DFT results

* monoclinic Te (C2/m, #12): r2SCAN+rVV10 density 6.62 g/cc [measured: Te (metallic, P3121): density 6.25 g/cm³ (293 K)]
* Si₀.₆₂Al₀.₃₁B₀.₀₇O₁.₈₁ glass: r2SCAN+rVV10 (remark: a learned potential made the glass) density 2.29 g/cc